First-principles data

| Crystal | Space group | Functional | Volume of the conventional unit cell (32 atoms) [Å³] |
|---|---|---|---|
| cubic CoPd7 | Fm-3m | SOGGA | 447.8 |